Calculated properties

| Crystal | Symmetry | System | Theory | Remark | Result |
|---|---|---|---|---|---|
| BaMoO3(SeO3) | P21/c | O vacancy, site 4e at 0.11 0.61 0.0 | hybrid DFT (HSE06) | further charges may be stable; From another starting structure this defect rearranged the whole cell, so a lower form exists, its energies are upper limits, and its levels may be wrong | transition level above valence band (+2/+1) 1.98 eV; transition level below conduction band (+2/+1) 2.44 eV; transition level above valence band (+1/0) 2.48 eV; transition level below conduction band (+1/0) 1.95 eV |
| rhombohedral Sn3TeSe8 | R-3m | F substitutional on Se, site 18h at 0.16 0.84 0.08 | hybrid DFT (HSE06) | - | transition level above valence band (+1/0) 0.29 eV; transition level below conduction band (+1/0) 0.01 eV |
| tetragonal Ag2SrBaTe2F2 | P4mm | H interstitial | hybrid DFT (HSE06) | - | transition level above valence band (+1/-1) 1.17 eV; transition level below conduction band (+1/-1) 1.12 eV |
| monoclinic Zn7MgO8 | Cm | Al substitutional on Mg | hybrid DFT (HSE06) | further charges may be stable | transition level above valence band (+1/0) 2.77 eV; transition level below conduction band (+1/0) 0.04 eV |
| chalcopyrite silver gallium selenide | - | Tm substitutional on Ag | r2SCAN with HSE06 band edges | further charges may be stable; 4f levels left out | transition level above valence band (+2/+1) 1.34 eV; transition level below conduction band (+2/+1) 0.06 eV; transition level above valence band (+1/0) 1.39 eV; transition level below conduction band (+1/0) 0.01 eV |
| β-gallium oxide | - | Nb substitutional on Ga, site 4i at 0.34 0 0.19 | hybrid DFT (HSE06) | further charges may be stable | transition level above valence band (+2/+1) 2.82 eV; transition level below conduction band (+2/+1) 1.39 eV |
| sapphire (alumina) | - | F-Ca pair (F_O–Ca_Al) | DFT (r2SCAN) | - | transition level above valence band (+2/+1) -0.27 eV; transition level above valence band (+1/0) 0.10 eV; transition level above valence band (0/-2) 6.89 eV |
| trigonal SnB2O3F2 | P31m | Sn vacancy | r2SCAN+rVV10 with HSE06 band edges | further charges may be stable | transition level above valence band (-1/-2) 1.16 eV; transition level below conduction band (-1/-2) 4.65 eV |
| monoclinic Sn2Cd2SbP3 | C2 | Ni substitutional on Sn | r2SCAN+rVV10 with HSE06 band edges | - | transition level above valence band (0/-1) 0.34 eV; transition level below conduction band (0/-1) 0.46 eV |
| 4H-silicon carbide | - | vacancy-Ti pair (V_Si–Ti_Si) | hybrid DFT (HSE06) | Ti_Si–v_Si(-1) can rearrange into a lower defect; Ti_Si–v_Si can rearrange into a lower defect | transition level above valence band (-1/-2) 2.15 eV; transition level below conduction band (-1/-2) 0.99 eV |
| alpha-quartz SiO2 | P3221 | Mg on Si's site next to Mg on Si's site | DFT (r2SCAN) | Mg_Si–Mg_Si can rearrange into a lower defect | transition level above valence band (0/-1) 2.06 eV; transition level above valence band (-1/-2) 3.31 eV |
| rhombohedral ZnSnF6 (zinc hexafluorostannate) | R-3 | native Zn interstitial | hybrid DFT (HSE06) | further charges may be stable | transition level above valence band (+2/0) 4.83 eV; transition level below conduction band (+2/0) 1.53 eV |
| cubic zinc indium sulfide | - | F substitutional on S | hybrid DFT (HSE06) | - | transition level above valence band (+1/0) 2.35 eV; transition level below conduction band (+1/0) 0.01 eV |
| orthorhombic NbCuS3 | Pnma | H interstitial | r2SCAN with HSE06 band edges | - | transition level above valence band (+1/0) 0.91 eV; transition level below conduction band (+1/0) 0.10 eV |
| 2H-tungsten diselenide | - | vacancy-Cl pair (V_Se–Cl_Se) | hybrid DFT (HSE06) | - | transition level above valence band (+1/0) 0.61 eV; transition level below conduction band (+1/0) 0.83 eV; transition level above valence band (0/-1) 1.21 eV; transition level below conduction band (0/-1) 0.24 eV |
| triclinic MgGe2O5 | P-1 | Cr substitutional on Mg | r2SCAN with HSE06 band edges | further charges may be stable | transition level above valence band (+3/+2) 0.56 eV; transition level below conduction band (+3/+2) 4.10 eV; transition level above valence band (+2/+1) 0.74 eV; transition level below conduction band (+2/+1) 3.92 eV; transition level above valence band (+1/0) 3.98 eV; transition level below conduction band (+1/0) 0.68 eV |